DFT results

Calculations on CaCH₂O₃Cl in C2/m, No. 12 with MS2 yield a calculated maximum bandgap in the neighbourhood of the Fermi energy of 4.040 eV and a calculated ε(lowest unoccupied) − ε(highest occupied) of 4.040 eV. Calculations on BaSrPtH6 in Aea2 with r2SCAN yield a density of 5.94 g cm⁻³, a decomposition energy (negative if stable) of 7 meV per atom and an atomization energy per atom of 3.28 eV/atom.